First-principles data

According to r2SCAN, tetragonal La<sub>2</sub>MgO<sub>2</sub>Se<sub>2</sub> (space group P-4m2, #115) has a C<sub>v</sub>(50 K) of 46.2 J/(mol K), a C<sub>v</sub>(100 K) of 94.5 J/(mol K), a C<sub>v</sub>(200 K) of 139.3 J/(mol K), a C<sub>v</sub>(298 K) of 156.1 J/(mol K), a C<sub>v</sub>(600 K) of 169.4 J/(mol K) and a C<sub>v</sub>(1000 K) of 172.9 J/(mol K).
At the r2SCAN level, ScAuGe (space group F-43m) shows a C<sub>v</sub>(50 K) of 23.1 J/(mol K), a C<sub>v</sub>(100 K) of 48.3 J/(mol K), a C<sub>v</sub>(200 K) of 66.0 J/(mol K), a C<sub>v</sub>(298 K) of 70.5 J/(mol K), a C<sub>v</sub>(600 K) of 73.8 J/(mol K) and a C<sub>v</sub>(1000 K) of 74.4 J/(mol K).
At the r2SCAN level, monoclinic HfGe<sub>2</sub>O<sub>6</sub> (space group C2/c, #15) shows a C<sub>v</sub>(50 K) of 29.7 J/(mol K), a C<sub>v</sub>(100 K) of 71.1 J/(mol K), a C<sub>v</sub>(200 K) of 128.7 J/(mol K), a C<sub>v</sub>(298 K) of 162.0 J/(mol K), a C<sub>v</sub>(600 K) of 202.5 J/(mol K) and a C<sub>v</sub>(1000 K) of 216.0 J/(mol K).
According to r²SCAN+rVV10, triclinic C<sub>10</sub>H<sub>12</sub>Br<sub>2</sub>CuN<sub>4</sub>O<sub>2</sub> (space group P-1, #2) has a C<sub>v</sub>(50 K) of 90 J/(mol K), a C<sub>v</sub>(100 K) of 167 J/(mol K), a C<sub>v</sub>(200 K) of 251 J/(mol K), a C<sub>v</sub>(298 K) of 319 J/(mol K), a C<sub>v</sub>(600 K) of 493 J/(mol K) and a C<sub>v</sub>(1000 K) of 614 J/(mol K).
At the r2SCAN level, Co3Ni (space group P63/mmc) shows a C<sub>v</sub>(50 K) of 12.0 J/(mol K), a C<sub>v</sub>(100 K) of 48.0 J/(mol K), a C<sub>v</sub>(200 K) of 81.2 J/(mol K), a C<sub>v</sub>(298 K) of 90.8 J/(mol K), a C<sub>v</sub>(600 K) of 97.6 J/(mol K) and a C<sub>v</sub>(1000 K) of 98.8 J/(mol K).
According to r2SCAN, orthorhombic InSiP<sub>3</sub> (space group Pnma, #62) has a C<sub>v</sub>(50 K) of 23.5 J/(mol K), a C<sub>v</sub>(100 K) of 53.0 J/(mol K), a C<sub>v</sub>(200 K) of 90.5 J/(mol K), a C<sub>v</sub>(298 K) of 106.0 J/(mol K), a C<sub>v</sub>(600 K) of 119.5 J/(mol K) and a C<sub>v</sub>(1000 K) of 123.0 J/(mol K).
At the r²SCAN+rVV10 level, tetragonal lanthanum silver antimonide (LaAgSb<sub>2</sub>) (space group P4/nmm, #129) shows a C<sub>v</sub>(50 K) of 52.4 J/(mol K), a C<sub>v</sub>(100 K) of 82.8 J/(mol K), a C<sub>v</sub>(200 K) of 95.2 J/(mol K), a C<sub>v</sub>(298 K) of 97.6 J/(mol K), a C<sub>v</sub>(600 K) of 99.2 J/(mol K) and a C<sub>v</sub>(1000 K) of 99.6 J/(mol K).
At the r2SCAN level, Zr3NiO (space group Cmcm) shows a C<sub>v</sub>(50 K) of 26.5 J/(mol K), a C<sub>v</sub>(100 K) of 68.5 J/(mol K), a C<sub>v</sub>(200 K) of 102.5 J/(mol K), a C<sub>v</sub>(298 K) of 113.5 J/(mol K), a C<sub>v</sub>(600 K) of 121.5 J/(mol K) and a C<sub>v</sub>(1000 K) of 123.5 J/(mol K).
At the r2SCAN level, NZP-type RbTi<sub>2</sub>(PO<sub>4</sub>)<sub>3</sub> shows a C<sub>v</sub>(50 K) of 49 J/(mol K), a C<sub>v</sub>(100 K) of 122 J/(mol K), a C<sub>v</sub>(200 K) of 230 J/(mol K), a C<sub>v</sub>(298 K) of 295 J/(mol K), a C<sub>v</sub>(600 K) of 389 J/(mol K) and a C<sub>v</sub>(1000 K) of 425 J/(mol K).
At the r2SCAN level, B2 LaMg (space group Pm-3m, #221) shows a C<sub>v</sub>(50 K) of 22.2 J/(mol K), a C<sub>v</sub>(100 K) of 37.4 J/(mol K), a C<sub>v</sub>(200 K) of 46.0 J/(mol K), a C<sub>v</sub>(298 K) of 48.0 J/(mol K), a C<sub>v</sub>(600 K) of 49.4 J/(mol K) and a C<sub>v</sub>(1000 K) of 49.8 J/(mol K).
According to r2SCAN, rhombohedral Ba<sub>7</sub>Ti(BO<sub>3</sub>)<sub>6</sub> (space group R-3, #148) has a C<sub>v</sub>(50 K) of 141 J/(mol K), a C<sub>v</sub>(100 K) of 298 J/(mol K), a C<sub>v</sub>(200 K) of 461 J/(mol K), a C<sub>v</sub>(298 K) of 554 J/(mol K), a C<sub>v</sub>(600 K) of 698 J/(mol K) and a C<sub>v</sub>(1000 K) of 755 J/(mol K).
At the r²SCAN+rVV10 level, KHgI3 (space group Pna21) shows a C<sub>v</sub>(50 K) of 87.0 J/(mol K), a C<sub>v</sub>(100 K) of 111.5 J/(mol K), a C<sub>v</sub>(200 K) of 121.0 J/(mol K), a C<sub>v</sub>(298 K) of 123.0 J/(mol K), a C<sub>v</sub>(600 K) of 124.5 J/(mol K) and a C<sub>v</sub>(1000 K) of 124.5 J/(mol K).
According to r²SCAN+U, tetragonal zinc manganese tin oxide (ZnMnSnO<sub>4</sub>) (space group P4<sub>1</sub>22, #91) has a C<sub>v</sub>(50 K) of 21.0 J/(mol K), a C<sub>v</sub>(100 K) of 58.1 J/(mol K), a C<sub>v</sub>(200 K) of 111.3 J/(mol K), a C<sub>v</sub>(298 K) of 137.9 J/(mol K), a C<sub>v</sub>(600 K) of 163.8 J/(mol K) and a C<sub>v</sub>(1000 K) of 170.8 J/(mol K).
At the r²SCAN+U level, O3-NaCoO<sub>2</sub> (space group R-3m, #166) shows a C<sub>v</sub>(50 K) of 3.6 J/(mol K), a C<sub>v</sub>(100 K) of 19.6 J/(mol K), a C<sub>v</sub>(200 K) of 53.2 J/(mol K), a C<sub>v</sub>(298 K) of 72.4 J/(mol K), a C<sub>v</sub>(600 K) of 91.6 J/(mol K) and a C<sub>v</sub>(1000 K) of 96.8 J/(mol K).
At the r2SCAN level, fluorite-type PtAl2 (space group Fm-3m) shows a C<sub>v</sub>(50 K) of 15.9 J/(mol K), a C<sub>v</sub>(100 K) of 37.8 J/(mol K), a C<sub>v</sub>(200 K) of 60.9 J/(mol K), a C<sub>v</sub>(298 K) of 67.8 J/(mol K), a C<sub>v</sub>(600 K) of 72.9 J/(mol K) and a C<sub>v</sub>(1000 K) of 74.1 J/(mol K).
According to r²SCAN+rVV10, SnPO3F (space group P21/c) has a C<sub>v</sub>(50 K) of 27.0 J/(mol K), a C<sub>v</sub>(100 K) of 53.4 J/(mol K), a C<sub>v</sub>(200 K) of 85.2 J/(mol K), a C<sub>v</sub>(298 K) of 104.4 J/(mol K), a C<sub>v</sub>(600 K) of 131.4 J/(mol K) and a C<sub>v</sub>(1000 K) of 142.2 J/(mol K).
According to r2SCAN, trigonal BaZnOSe (space group P3m1, #156) has a C<sub>v</sub>(50 K) of 35.6 J/(mol K), a C<sub>v</sub>(100 K) of 62.8 J/(mol K), a C<sub>v</sub>(200 K) of 84.0 J/(mol K), a C<sub>v</sub>(298 K) of 91.6 J/(mol K), a C<sub>v</sub>(600 K) of 97.6 J/(mol K) and a C<sub>v</sub>(1000 K) of 98.8 J/(mol K).
According to r2SCAN, monoclinic Ca<sub>2</sub>GeO<sub>4</sub> (space group P2<sub>1</sub>/c, #14) has a C<sub>v</sub>(50 K) of 20.3 J/(mol K), a C<sub>v</sub>(100 K) of 60.9 J/(mol K), a C<sub>v</sub>(200 K) of 111.3 J/(mol K), a C<sub>v</sub>(298 K) of 135.8 J/(mol K), a C<sub>v</sub>(600 K) of 162.4 J/(mol K) and a C<sub>v</sub>(1000 K) of 170.1 J/(mol K).
At the r2SCAN level, cubic silver zinc fluoride (Ag<sub>3</sub>Zn<sub>4</sub>F<sub>12</sub>) (space group Im-3, #204) shows a C<sub>v</sub>(50 K) of 116 J/(mol K), a C<sub>v</sub>(100 K) of 253 J/(mol K), a C<sub>v</sub>(200 K) of 382 J/(mol K), a C<sub>v</sub>(298 K) of 426 J/(mol K), a C<sub>v</sub>(600 K) of 462 J/(mol K) and a C<sub>v</sub>(1000 K) of 469 J/(mol K).
At the r2SCAN level, orthorhombic potassium palladium oxide (K<sub>2</sub>PdO<sub>2</sub>) (space group Immm, #71) shows a C<sub>v</sub>(50 K) of 28.0 J/(mol K), a C<sub>v</sub>(100 K) of 63.0 J/(mol K), a C<sub>v</sub>(200 K) of 95.0 J/(mol K), a C<sub>v</sub>(298 K) of 108.5 J/(mol K), a C<sub>v</sub>(600 K) of 120.0 J/(mol K) and a C<sub>v</sub>(1000 K) of 123.0 J/(mol K).
According to r²SCAN+rVV10, triclinic Se<sub>2</sub>S (space group P1, #1) has a C<sub>v</sub>(50 K) of 31.8 J/(mol K), a C<sub>v</sub>(100 K) of 48.9 J/(mol K), a C<sub>v</sub>(200 K) of 64.2 J/(mol K), a C<sub>v</sub>(298 K) of 69.6 J/(mol K), a C<sub>v</sub>(600 K) of 73.5 J/(mol K) and a C<sub>v</sub>(1000 K) of 74.4 J/(mol K).
At the r2SCAN level, monoclinic SrMo<sub>2</sub>O<sub>4</sub>(AsO<sub>4</sub>)<sub>2</sub> (space group P2<sub>1</sub>/c, #14) shows a C<sub>v</sub>(50 K) of 58 J/(mol K), a C<sub>v</sub>(100 K) of 139 J/(mol K), a C<sub>v</sub>(200 K) of 245 J/(mol K), a C<sub>v</sub>(298 K) of 306 J/(mol K), a C<sub>v</sub>(600 K) of 381 J/(mol K) and a C<sub>v</sub>(1000 K) of 406 J/(mol K).
At the r²SCAN+rVV10 level, cubic Ca<sub>3</sub>PI<sub>3</sub> (space group I4<sub>1</sub>32, #214) shows a C<sub>v</sub>(50 K) of 72.8 J/(mol K), a C<sub>v</sub>(100 K) of 125.3 J/(mol K), a C<sub>v</sub>(200 K) of 158.2 J/(mol K), a C<sub>v</sub>(298 K) of 166.6 J/(mol K), a C<sub>v</sub>(600 K) of 172.9 J/(mol K) and a C<sub>v</sub>(1000 K) of 173.6 J/(mol K).
At the r2SCAN level, hexagonal yttrium aluminum titanium sulfide (Y<sub>3</sub>AlTiS<sub>7</sub>) (space group P6<sub>3</sub>, #173) shows a C<sub>v</sub>(50 K) of 58 J/(mol K), a C<sub>v</sub>(100 K) of 150 J/(mol K), a C<sub>v</sub>(200 K) of 239 J/(mol K), a C<sub>v</sub>(298 K) of 269 J/(mol K), a C<sub>v</sub>(600 K) of 292 J/(mol K) and a C<sub>v</sub>(1000 K) of 296 J/(mol K).